DFT results

r2SCAN+rVV10 gives C8H36N4O16P4 (P-1, no. 2) a distance to the next valence band of 0.07 eV. r²SCAN predicts that ordered K1.5Na0.5CrO4 (C2/c, no. 15) has a distance to the next valence band of 0.00 eV. r²SCAN gives Cu2HgGeSeS3 (Cm) a distance to the next valence band of 0.00 eV. r2SCAN+rVV10 predicts that C24H12B2N4S4 (P-1, no. 2) has a distance to the next valence band of 0.19 eV.